Calculated properties

NiPdPt₂Co₄O₈ (#12) / HSEsol (remark: doubtful: a missing or small moment may come from starting with too little spin, or none) / total spin moment 0.00 μB per formula unit
Li2MnO2 (I4/mmm) / r²SCAN / total spin moment 0.00 μB/formula unit
Sr₂LaSi₅ (#63) / r2SCAN+rVV10 / net magnetic moment 0.00 μB/formula unit
BaCoAsO₆ (#149) / HISS (remark: another spin order may be lower) / total magnetic moment per formula unit 2.00 Bohr magnetons
CrSeAt (Pmmn) / r2SCAN+rVV10 (remark: the magnetic order is undecided) / net moment per formula unit 3.0 μB
β-TlB₃O₅ / r2SCAN+rVV10 / magnetic moment 0.00 μB/formula unit
ScTi₄C₄N (#87) / r²SCAN / magnetic moment per formula unit 0.00 μB
OsO₃F₂ (#46) / r2SCAN+rVV10 / total spin moment 0.00 μB per formula unit
ThPuTe₆ (#38) / r2SCAN+rVV10 / magnetic moment per formula unit 0.00 μB
NaAlSi (#129) / r2SCAN+rVV10 / net magnetic moment 0.00 μB per formula unit
CaLaV₂O₆ (#6) / r2SCAN+U / total spin moment 0.00 μB per formula unit
ZrCr₂N₃ (#164) / PBEsol (remark: another spin order may be lower) / net magnetic moment 4.88 μB per formula unit